Calculated properties

compound, symmetry, experimental value, method, energy above hull [meV/atom], cohesive energy [eV/atom], density [g/cm³]
barium aluminate, P6322, BaAl2O4 (P63): density 3.99 g/cm³, DFT-r2SCAN, 0.0, 6.26, 4.06